DFT results

Zr6Ru7Al16 in #225
functional: PBEsol, quasi-harmonic to first order, at constant pressure, with the electrons' part, if any
heat capacity at constant pressure at 300 K by PBEsol: 673 J/(mol K)